First-principles data

| Crystal | Symmetry | System | Functional | Result |
|---|---|---|---|---|
| CaYAuTe$_{3}$ | P2$_{1}$/m | (001)-oriented surface, terminated by 2 Te over Y | r2SCAN+rVV10 | Δz of surface Te (positive away from the slab center) 0.09 Å |
| TlHfSe$_{2}$ | P-3m1 | (0001)-oriented surface | r2SCAN+rVV10 | electron work function 2.72 eV |